{"formula": "TiFeRhGe", "sg": "F-43m", "case": "on the lattice of MnFeRhGe", "xc": "mBEEF", "density of states within about 0.2 eV of the Fermi level [states/eV per atom]": 0.407, "mean Fermi velocity [10⁵ m/s]": 2.881, "spin polarisation near the Fermi level [%]": 98.22, "largest spin moment on one atom [μB]": 1.247}
{"formula": "Zr₂Co₂Ag", "sg": "Immm, no. 71", "case": "at the lattice parameters of Zr₂Co₂Cu", "xc": "r2SCAN", "remark": "doubtful: the average over energy may be far from the value at the Fermi level itself, and can even change the other way", "density of states within about 0.2 eV of the Fermi level [states/eV per atom]": 0.796}
{"formula": "ordered Ba₀.₅Sr₀.₅Al", "sg": "Cmcm, no. 63", "case": "(110) facet, 8.8 Å thick", "xc": "MS1", "density of states within about 0.2 eV of the Fermi level [states/eV per atom]": 0.989}
{"formula": "W₂Ti", "sg": "Cmmm, no. 65", "xc": "HSE06", "density of states within about 0.2 eV of the Fermi level [states/eV per atom]": 0.899}
{"formula": "Ca₂CuSi", "sg": "Fm3̄m, no. 225", "case": "at the lattice parameters of Ca₂AgSi", "xc": "vdW-DF-cx", "density of states within about 0.2 eV of the Fermi level [states/eV per atom]": 0.459, "mean Fermi velocity [10⁵ m/s]": 5.078}
{"formula": "Mg₂Sc₂Cu₃Zn", "sg": "P4̄m2, no. 115", "xc": "PBEsol", "density of states within about 0.2 eV of the Fermi level [states/eV per atom]": 0.631, "shear modulus (Hill average) [GPa]": 42.64, "Young's modulus (Hill average) [GPa]": 109.6, "elastic constant C11 [GPa]": 156.2, "elastic constant C12 [GPa]": 30.41, "elastic constant C13 [GPa]": 68.93}
{"formula": "delta-Al₃Ni₂", "case": "-3% uniaxial deformation along [112̄0], cell otherwise fixed", "xc": "LDA", "density of states within about 0.2 eV of the Fermi level [states/eV per atom]": 0.255, "energy relative to the unstrained cell [meV/atom]": 10.56, "uniaxial stress, positive in tension [GPa]": -8.908}
{"formula": "LaRhIn2", "sg": "Cmcm", "case": "(001) surface, 11.9 Å film", "xc": "PBEsol", "density of states within about 0.2 eV of the Fermi level [states/eV per atom]": 0.656}